Computed values

orthorhombic Cr₂FeIrN (space group #25) by r2SCAN -> unit cell volume 58.65 Å³, number of atoms in the cell 5